Within Stillinger-Weber (force field), Zn4Se2STe (space group Pm, No. 6) is found to have a volume of the conventional unit cell of 188.7 Å³ and a number of formula units Z of 1.
Within mBEEF, LaAg5 (space group F-43m, No. 216) is found to have a volume of the conventional unit cell of 492.5 Å³, a number of atoms in the cell of 24 and a volume per atom of 20.52 Å³.
Within r2SCAN meta-GGA, SrCdZnO3 (space group P21/m) is found to have a volume of the conventional unit cell (Z = 2) of 161.4 Å³ and a volume per atom of 13.45 Å³.
V2O(PO4) (space group I41/amd, No. 141) was studied in r²SCAN+U, where its volume of the conventional unit cell equals 361.3 Å³, its number of formula units Z equals 4 and its volume per atom equals 11.29 Å³.
Au7Ni (space group I4/mmm, No. 139) was studied in DFT (PBEsol), where its volume of the conventional unit cell equals 259.3 Å³ and its number of atoms in the cell equals 16.
Cs2NaCdAs2 (space group Ibam, No. 72) was studied in r²SCAN+rVV10, where its volume of the conventional unit cell (24 atoms) equals 783.8 Å³.
Y4Co7Si6 (space group Im-3m, No. 229) was studied in r2SCAN meta-GGA, where its volume of the conventional unit cell (34 atoms) equals 512.7 Å³ and its volume per atom equals 15.08 Å³.
Within DFT (PBEsol), Mg6Ni8ZnCd (space group Cmmm, No. 65) is found to have a volume of the conventional unit cell of 429.9 Å³ and a number of atoms in the cell of 32.
Zn3H2Cl4 (space group P42/m, No. 84) was studied in r2SCAN meta-GGA, where its volume of the conventional unit cell (Z = 2) equals 423.9 Å³ and its volume per atom equals 23.55 Å³.
Within MACE-MPA-0 (machine-learned potential), Al4SnGeSi2O14 (space group Cm) is found to have a volume of the conventional unit cell (44 atoms) of 490.7 Å³.
Within r2SCAN meta-GGA, CsTlNiSe2 (space group Imm2, No. 44) is found to have a volume of the conventional unit cell of 294.1 Å³, a number of formula units Z of 2 and a volume per atom of 29.41 Å³.
Within HSE06 hybrid DFT, K2NiF4-type potassium tetrafluorocobaltate(II) is found to have a volume of the conventional unit cell of 219.8 Å³ and a number of formula units Z of 2.
CaMgBiCl (space group R-3m, No. 166) was studied in PET-OMAD-S+D3(BJ) (machine-learned potential), where its volume of the conventional unit cell (hexagonal axes) equals 629.5 Å³ and its number of formula units Z equals 6.
CaI2 (space group P-3m1) was studied in PBE+D3, where its volume of the conventional unit cell equals 117.9 Å³ and its number of formula units Z equals 1.
Within vdW-DF2, chromium tetrafluoride (space group P21/c, No. 14) is found to have a volume of the conventional unit cell (Z = 2) of 124.6 Å³.
CuC4N3 (space group Ima2, No. 46) was studied in r²SCAN+D4, where its volume of the conventional unit cell equals 435.8 Å³, its number of formula units Z equals 4 and its volume per atom equals 13.62 Å³.
Within r2SCAN meta-GGA, Nb4Ru5Pt (space group C2/m, No. 12) is found to have a volume of the conventional unit cell (20 atoms) of 310.4 Å³ and a volume per atom of 15.52 Å³.
Within PET-MAD-S 1.6 (machine-learned potential), K6Au2IBr3 (space group C2) is found to have a volume of the conventional unit cell of 906.0 Å³, a number of formula units Z of 2 and a volume per atom of 37.75 Å³.
Within r2SCAN meta-GGA, Sc2MgZn5 (space group Amm2, No. 38) is found to have a volume of the conventional unit cell of 271.0 Å³ and a number of formula units Z of 2.
Within r2SCAN meta-GGA, Al2Ti2GeO9 (space group R-3c, No. 167) is found to have a volume of the conventional unit cell (hexagonal axes, Z = 6) of 779.5 Å³.
Within DFT (PBEsol), ZrSc5C3 (space group Cm) is found to have a volume of the conventional unit cell (Z = 2) of 307.2 Å³.
KSr3BiO6 (space group R-3c) was studied in r2SCAN meta-GGA, where its volume of the conventional unit cell (hexagonal axes, Z = 6) equals 1057 Å³.
Within GFN1-xTB (tight binding), SnSi (space group Cm, No. 8) is found to have a volume of the conventional unit cell of 536.6 Å³ and a number of atoms in the cell of 20.
Within DFT (PBEsol), Ga4SbBi3 (space group R3m, No. 160) is found to have a volume of the conventional unit cell (hexagonal axes) of 741.4 Å³, a number of atoms in the cell of 24 and a volume per atom of 30.89 Å³.